Simulation summary

[r²SCAN] La4Cu3MoO12 in P21/m, (100) surface, ending in O over Cu, MoO4 and 2 O: outer atoms move out from slab middle (O) = 0.01 Å
[r²SCAN+rVV10 with HSE06 band edges] Ba2CaBi2 in Cmc21, Co on Ca's site: emission width at 300 K (hole capture at charge -1) = 0.25 eV
[BEEF-vdW] ZrRhAg2 in I4/mmm: formation energy = -0.30 eV per atom
[r²SCAN with spin–orbit coupling] Hg2ZnSe3 in #9 (remark: The undoped crystal's own electrons and holes change the coefficient by 10 μV/K or more up to 10¹⁹ per cm³ at 300 K, up to 10²⁰ at 600 K and up to 10²⁰ at 900 K, and the second set's often at heavier doping and lower temperature too. Those values, of which some even have their sign reversed, hang on the gap, and on giving electrons and holes the same relaxation time. r2SCAN usually makes a gap too narrow. HSE06 gives these bands a gap of 0.47 eV): undoped Seebeck coefficient (third, 300 K) = -76 μV/K, undoped Seebeck coefficient (third, 600 K) = -73 μV/K, undoped Seebeck coefficient (third, 900 K) = -69 μV/K
[r²SCAN with HSE06 band edges] ordered Ga0.125Al0.875N in #8, point defect Mg_Ga, under the most favorable growth conditions for the defect (remark: further charges may be stable): formation energy with Fermi level at valence band top (charge 0) = 2.08 eV, formation energy with Fermi level at valence band top (charge -1) = 3.12 eV
[r²SCAN] Ga4GeS7 in #7: largest Pockels coefficient = 3.62 pm/V, largest n3r = 49.9 pm/V, largest n3r over the permittivity along the field = 3.54 pm/V
[r²SCAN+rVV10] PbS2O3 in #61: formation energy = -1.21 eV per atom [experiment: formation enthalpy = -150.1 kcal/mol (298 K)]
[GGA-PBEsol] MgMn2O3 in C2/m: density = 4.998 g/cm³, mean distance to the nearest neighbour = 2.130 Å, lattice constant a = 5.221 Å, lattice constant b = 9.300 Å, lattice constant c = 3.018 Å, β of the conventional cell = 124.3 °
[HSE06 with spin–orbit coupling] ordered Mg0.8Cd0.2Te in #156, p-type conduction: Seebeck coefficient at 900 K (doping 1e+18 per cm³) = 536 μV/K, Seebeck coefficient at 900 K (doping 1e+19 per cm³) = 342 μV/K, Seebeck coefficient at 900 K (doping 1e+20 per cm³) = 176 μV/K, Seebeck coefficient at 900 K (doping 1e+21 per cm³) = 80 μV/K
[r²SCAN] Nb12RhSn3 in #47: permittivity at 633 nm (ε1) = -7.1, permittivity at 633 nm (ε2) = 31
[r²SCAN] Sc4RuRh2Sn in #166: mean Bader basin volume (Sc) = 10.6 Å³, mean Bader basin volume (Ru) = 23.8 Å³, mean Bader basin volume (Rh) = 24.8 Å³, mean Bader basin volume (Sn) = 27.5 Å³
[r²SCAN] La0.7Bi1.3Sn2O7 in Fd-3m, random alloy (remark: The cell didn't keep the structure that is given, since the atoms of one kind of site moved 0.31 Å together, so its values are those of a distorted form): volume = 14.0 Å³ per atom
[r²SCAN+rVV10] C10H8N2S in #2: mean Bader charge (C) = 0.17 e, mean Bader charge (H) = 0.09 e, mean Bader charge (N) = -1.29 e, mean Bader charge (S) = 0.15 e
[r²SCAN] YPt2Zn4 in P42/mnm: electrons per atom (filled shells, Y 4d) = 2.2, band centre from the Fermi level (filled shells, Y 4d) = -3.11 eV, electrons per atom (filled shells, Pt 5d) = 9.3, band centre from the Fermi level (filled shells, Pt 5d) = -3.57 eV, electrons per atom (filled shells, Zn 3d) = 10, band centre from the Fermi level (filled shells, Zn 3d) = -7.53 eV
[GGA-PBEsol] NaTl2NbSe4 in #121: hole mass (harmonic mean over directions) = 0.455 m_e, shear modulus (Hill average) = 6.54 GPa, Young's modulus (Hill average) = 18.02 GPa, elastic constant C11 = 50.19 GPa, elastic constant C12 = 14.42 GPa
[r²SCAN] Cu9Fe9S16 in #111: mean Bader basin volume (Cu) = 13.3 Å³, mean Bader basin volume (Fe) = 11.8 Å³, mean Bader basin volume (S) = 23.0 Å³
[r²SCAN] Sr5Ag2F12 in #12: gap slope with pressure = 4.7 meV/GPa, theoretical gap slope with log volume = -0.22 eV, theoretical least direct gap slope with log volume = -0.22 eV, hydrostatic bulk modulus = 47.7 GPa
[r²SCAN+rVV10] C6H16F4N2Si in #4: mean Bader basin volume (N) = 8.4 Å³, mean Bader basin volume (H) = 6.1 Å³, mean Bader basin volume (Si) = 2.6 Å³, mean Bader basin volume (C) = 8.2 Å³, mean Bader basin volume (F) = 14.7 Å³
[HSE] BaSm2O4 in Pnma (remark: 4f levels left out): theoretical band gap = 4.62 eV
[r²SCAN+U] Cu6MgOF11 in #1: theoretical least direct gap = 0.88 eV
[r²SCAN] ordered Hf0.2Ti0.8Ir in #123: bulk modulus = 239 GPa
[r²SCAN] Ti3NbAl2(10-12) surface in #164: adsorption energy of Cl by r2SCAN = -3.02 eV, adsorption energy of OH by r2SCAN = -2.56 eV, adsorption energy of Cl less that of OH by r2SCAN = -0.459 eV
[r²SCAN] SrCu3O4 in #123: bulk over shear modulus = 2.15, longitudinal sound speed = 5.48 km/s, transverse sound speed = 2.94 km/s, mean sound speed = 3.28 km/s, Debye temperature = 413 K, minimum lattice thermal conductivity = 1.1 W/(m K)
[GGA-PBEsol] Au5Ag in P-62m: density of states within about 0.2 eV of the Fermi level = 0.297 states/eV per atom, shear modulus (Hill average) = 31.18 GPa, Young's modulus (Hill average) = 87.95 GPa, elastic constant C11 = 216.1 GPa, elastic constant C12 = 161.3 GPa, elastic constant C13 = 123.0 GPa